According to r²SCAN+rVV10, ScTe [P-6m2] has a d ln μ/d ln V of the magnetic moment μ of 0.68 and an incompressibility K of 66.9 GPa.